Calculated properties

When n-type carriers in CdSbP (C2) is calculated with r²SCAN + spin-orbit coupling (remark: The undoped crystal's own electrons and holes change the coefficient by 10 μV/K or more up to 10¹⁸ per cm³ at 600 K and up to 10¹⁹ at 900 K, and the second set's often at heavier doping and lower temperature too. Those values hang on the gap, and on giving electrons and holes the same relaxation time. r2SCAN usually makes a gap too narrow. HSE06 gives these bands a gap of 0.69 eV), the Seebeck coefficient at 900 K and a carrier concentration of 1e+18 cm⁻³ is -66 μV K⁻¹, the Seebeck coefficient at 900 K and a carrier concentration of 1e+19 cm⁻³ is -273 μV K⁻¹ and the Seebeck coefficient at 900 K and a carrier concentration of 1e+20 cm⁻³ is -160 μV K⁻¹.